Computed values

DFT-HSE06 gives Cu2MgIn2S5 (Cm) a calculated minimum direct energy gap of 1.26 eV.
DFT-HSE06 predicts that Mn2Hf3S8 (C2/m) has a calculated minimum direct energy gap of 1.63 eV and a calculated electronic band gap E_g with SOC included of 1.62 eV.
DFT-r2SCAN predicts that FrRbRaSrBi2 (Pmc2_1) has a calculated minimum direct energy gap of 0.89 eV.
r2SCANh gives TiPoO4 (Cc) a calculated minimum direct energy gap of 3.57 eV, a calculated electronic band gap E_g with SOC included of 2.83 eV, a ρ_calc of 7.43 g/cm^3 and a decomposition energy ΔE_d (compound minus competing phases) of 89 meV/atom.